r2SCAN gives Sr5V3O12(O2) in P63/m a bulk modulus −V(∂P/∂V) of 72.1 GPa. r2SCAN predicts that Mg$_2$CoSn$_2$ in P2$_1$/m has a bulk modulus −V(∂P/∂V) of 57.0 GPa. r2SCAN gives Sc$_4$ZnGeC$_2$ in P-6m2 a bulk modulus −V(∂P/∂V) of 92.9 GPa. r2SCAN gives Ba$_4$Ce$_3$O$_{10}$ in I4/mmm a bulk modulus −V(∂P/∂V) of 108 GPa. r2SCAN+rVV10 predicts that BaAu$_2$SnTe$_4$ in I222 has a bulk modulus −V(∂P/∂V) of 24.6 GPa.